Simulation summary

CrNbVO6 [P42nm]
functional: r2SCAN+U
hole eff. mass (ab plane): 3.0 m0
hole eff. mass (c direction): 4.9 m0

AgInW2O8 [P2/c], neutral Ag vacancy, Ag-rich
functional: r2SCAN meta-GGA
unrelaxed defect formation energy: 1.49 eV